Crystal	Symmetry	Case	Functional	Remark	Result
AlCuHg₂S₄	#82	bands: hse06, direction: fastest, kelvin: 300, field: 100, length: 50, alpha: 0.63	ensemble Monte Carlo (on r2SCAN's valleys corrected by HSE06, with an input set by hand)	with an input chosen by hand	peak drift velocity vp of electrons 1.81 10⁷ cm/s; field strength at which the electron drift velocity rises to 90% of its maximum 26 kV/cm; electric field at peak electron drift velocity 33 kV/cm; (v_peak − vd(2E_peak))/v_peak for electrons 30 %; electron drift velocity at 100 kV/cm 1.00 10⁷ cm/s; ensemble-averaged electron energy at a field strength of 100 kV/cm 0.968 eV
Zn2GeS4	I-4	bands: hse06, direction: fastest, kelvin: 300, field: 100, length: 50, height: 0.01	ensemble Monte Carlo (on r2SCAN's valleys corrected by HSE06, with an input set by hand)	with an input chosen by hand	peak drift velocity vp of electrons 0.96 10⁷ cm/s; field strength at which the electron drift velocity rises to 90% of its maximum 120 kV/cm; (v_peak − vd(2E_peak))/v_peak for electrons 12 %; electron drift velocity at 100 kV/cm 0.81 10⁷ cm/s; ensemble-averaged electron energy at a field strength of 100 kV/cm 0.077 eV; transient electron drift velocity averaged over the initial 50 nm at 100 kV/cm 0.783 10⁷ cm/s
Li2Ga3AlAs2Te4	Cm	bands: hse06, direction: fastest, kelvin: 300, field: 100, length: 50	ensemble Monte Carlo (on r2SCAN's valleys corrected by HSE06)	-	peak drift velocity vp of electrons 1.36 10⁷ cm/s; field strength at which the electron drift velocity rises to 90% of its maximum 13 kV/cm; electric field at peak electron drift velocity 18 kV/cm; (v_peak − vd(2E_peak))/v_peak for electrons 32 %; electron drift velocity at 100 kV/cm 0.67 10⁷ cm/s; ensemble-averaged electron energy at a field strength of 100 kV/cm 0.390 eV
CsScTe₃Zn	#63	-	ensemble Monte Carlo (on r2SCAN's valleys corrected by HSE06)	with couplings borrowed from higher states, still rising where the simulation ends	peak drift velocity vp of electrons 0.73 10⁷ cm/s